DFT results

r²SCAN+rVV10 run on TiAgKBr6 (space group P-31c) finished: Br quadrupolar coupling constant CQ (absolute value) = 136 MHz, position of the highest-frequency peak in the bromine NQR spectrum = 69.4 MHz
r²SCAN+rVV10 run on BiLa2K3Te6 (space group C2/m) finished: Bi quadrupolar coupling constant CQ (absolute value) = 81.6 MHz, position of the highest-frequency peak in the bismuth NQR spectrum = 13.6 MHz
DFT-r2SCAN run on SnGaMgS4 (space group Imma) finished: Ga quadrupolar coupling constant CQ (absolute value) = 13.1 MHz, position of the highest-frequency peak in the gallium NQR spectrum = 7.08 MHz, main component Vzz of the EFG tensor at Sn = -1.75 ×10²¹ V/m², (Vxx − Vyy)/Vzz at the Sn site = 0.36
r²SCAN+rVV10 run on C12H12ClNO3 (space group P-1) finished: Cl quadrupolar coupling constant CQ (absolute value) = 69.3 MHz, position of the highest-frequency peak in the chlorine NQR spectrum = 34.7 MHz